1. AlNbO4 (I41md), [001]–[100] shear strain: +1.5%: PBEsol lowest optical phonon at the zone centre (negative if imaginary) 65.80 cm⁻¹
2. Na3Sb (P63/mmc): strained cells' stresses (r2SCAN+rVV10) longitudinal modulus, as AMSET was given it 41 GPa
3. LaSn2Bi (P4/mmm): r2SCAN+rVV10 volume 28.5 Å³/atom
4. Ba2CePaN4 (P2/m): r²SCAN calculated band gap with spin-orbit coupling 0.00 eV
5. Cr5Co7Ga4 (P-43m): r²SCAN density 8.47 g/cm³, cohesive energy 3.91 eV/atom, states at Fermi level 0.59 per eV per atom
6. CsAlS2 (Ama2): r²SCAN lowest optical phonon at the zone centre (negative if imaginary) 28.70 cm⁻¹, mean electronic relative permittivity 2.995, long-wavelength refractive index (mean over directions) 1.731
7. F-43m GaP(111)B on P63mc CdBr2(0001) [4H polytype]: r2SCAN+rVV10 with HSE06 band edges valence offset (film less substrate) 3.22 eV, conduction offset (film less substrate) 1.55 eV
8. SrRhGa6 (P4/mmm): MS-PBEl formation energy -0.48 eV/atom
9. SrCaCuGe3 (Fmmm): r²SCAN states at the Fermi level 0.15 per eV per atom
10. rocksaline MgWN2, -1% (0001) biaxial strain: HSE06 calculated smallest direct gap 2.539 eV, hole mass (harmonic mean over directions) 0.367 m_e, energy relative to the unstrained cell 5.058 meV/atom, mean in-plane stress, positive in tension -8.307 GPa
11. NiSnSb2 (P3m1), (11-20) surface, 8.2 Å film: r²SCAN work function 4.28 eV
12. KAuO2 (Cmcm): r2SCAN shifted to the HSE06 gap refractive index at long wavelengths 1.90, electronic permittivity 3.61, refractive index at 589 nm 1.95, birefringence at long wavelengths 0.481, birefringence at 589 nm 0.538, Abbe number 23
13. NaSr3TaO6 (R-3c): an estimate of Ce³⁺'s light (r2SCAN+U ΔSCF and a learned potential's force constants) estimated Stokes shift of Ce³⁺ 0.41 eV, estimated width of each of Ce³⁺'s two emission bands at 300 K 256 meV
14. IrCo2PdGa4 (R-3m): r²SCAN transverse speed of sound in a polycrystal 2.388 km/s, elastic Debye temperature 337.8 K
15. CaSeF6 (R-3), hole-type charge carriers: HSE06 + SOC highest power factor over relaxation time (300 K) 16 ×10¹⁰ W/(m K² s), highest power factor over relaxation time (600 K) 18 ×10¹⁰ W/(m K² s), highest power factor over relaxation time (900 K) 15 ×10¹⁰ W/(m K² s)
16. Ag2VO2(AsO4) (P-1), Si-on-As substitution (Si_As): r2SCAN with HSE06 band edges transition level above valence band (0/-1) 0.93 eV, transition level below conduction band (0/-1) 1.98 eV